r2SCAN+rVV10 gives a vertical ZrNBr/BiClTe heterostructure of monolayers a binding energy of 11.82 meV/Å², a spacing of 3.633 Å and an interface dipole of -0.064 eV.
r2SCAN+rVV10 predicts that a vertical CdCl$_2$/GaGeTe heterostructure of monolayers has a binding energy of 10.3 meV/Å², a spacing of 3.65 Å and an interface dipole of -0.0119 eV.